Computed values

gallium selenide (Ga2Se5) in C2/m, monoclinic, CB electrons; HSE06 with spin–orbit coupling; 900 K Seebeck coefficient when doped to 1e+18 carriers per cubic centimeter -575 μV K⁻¹; 900 K Seebeck coefficient when doped to 1e+19 carriers per cubic centimeter -379 μV K⁻¹; 900 K Seebeck coefficient when doped to 1e+20 carriers per cubic centimeter -200 μV K⁻¹; 900 K Seebeck coefficient when doped to 1e+21 carriers per cubic centimeter -67 μV K⁻¹
Ti2Co2RhIrSi2 in P-4m2, tetragonal; r²SCAN; E_coh with spin-orbit coupling 5.72 eV atom⁻¹